With r2SCAN+U, we obtain for C2 Mn1 O6 Rb1 (P1̄, #2) an electron mass (along a) of 5.9 m_e and an electron mass (at 30° from [01−1]) of 41 m_e.

With r2SCAN+rVV10, we obtain for As6 Ca5 In2 (Pbam, #55) an electron mass (along b) of 0.23 m_e, an electron mass (along c) of 0.27 m_e and an electron mass (along a) of 1.3 m_e.

With r2SCAN+rVV10, we obtain for Be2 Cl5 Cs1 (C2, #5) an electron mass (along b) of 0.50 m_e, an electron mass (at 17° from the normal to the ab plane) of 0.55 m_e and an electron mass (at 17° from a) of 0.60 m_e.

Calculations on Cr1 Li3 Na1 O6 Sb1 (C2, #5) with r2SCAN+U yield an electron mass (at 2° from the normal to the bc plane) of 0.62 m_e, an electron mass (along b) of 0.65 m_e and an electron mass (at 2° from c) of 1.0 m_e.

With DFT-r2SCAN, we obtain for Cd2 Na4 O10 Si3 (C2/c, #15) an electron mass (along b) of 0.44 m_e, an electron mass (at 4° from the normal to the ab plane) of 0.45 m_e and an electron mass (at 4° from a) of 0.47 m_e.

With r2SCAN+rVV10, we obtain for Na2 Sc2 Te6 Th1 (C2/m, #12) an electron mass (at 8° from a) of 0.50 m_e, an electron mass (along b) of 0.70 m_e and an electron mass (at 8° from the normal to the ab plane) of 1.0 m_e.

Calculations on C6H4Cl4GaNSTe (P-1) with r2SCAN+rVV10 yield an electron mass (at 7° from [011]) of 1.9 m_e and an electron mass (at 7° from the normal to the bc plane) of 7.0 m_e.

Calculations on Na2(HPO3F)2·5H2O (C2/c) with r2SCAN+rVV10 yield an electron mass (at 3° from c) of 0.54 m_e, an electron mass (along b) of 0.55 m_e and an electron mass (at 3° from the normal to the bc plane) of 0.58 m_e.

Calculations on Sr3GeSe4 (Pmm2) with r2SCAN+rVV10 yield an electron mass (along c) of 0.34 m_e, an electron mass (along a) of 0.49 m_e and an electron mass (along b) of 11 m_e.

With DFT-r2SCAN, we obtain for Ce1 N2 Te1 Th1 (I4mm, #107) an electron mass (in the ab plane) of 33 m_e and an electron mass (along c) of 11 m_e.

Calculations on B1 Cs1 F4 (Pnma, #62) with DFT-r2SCAN yield an electron mass (along b) of 0.53 m_e, an electron mass (along c) of 0.56 m_e and an electron mass (along a) of 0.58 m_e.

Calculations on Ce2 K3 O6 Y1 (C2/m, #12) with r2SCAN+U yield an electron mass (at 10° from the normal to the ab plane) of 0.70 m_e, an electron mass (along b) of 0.90 m_e and an electron mass (at 10° from a) of 0.91 m_e.

Calculations on Hf1 K2 Pb1 Te4 (P2/m, #10) with r2SCAN+rVV10 yield an electron mass (along b) of 0.19 m_e and an electron mass (along [101]) of 1.6 m_e.

Calculations on Mg2GaSbO6 (R3) with DFT-r2SCAN yield an electron mass (in the ab plane) of 0.38 m_e and an electron mass (along c) of 0.34 m_e.

With DFT-r2SCAN, we obtain for C1 La2 N2 O4 Si1 (P2₁/c, #14) an electron mass (at 21° from a) of 22 m_e, an electron mass (along b) of 23 m_e and an electron mass (at 21° from the normal to the ab plane) of 30 m_e.

Calculations on C₁₇H₁₇N₃ (P1̄, #2) with r2SCAN+rVV10 yield an electron mass (at 20° from [1−10]) of 1.7 m_e, an electron mass (at 8° from [011]) of 2.4 m_e and an electron mass (at 31° from [110]) of 3.4 m_e.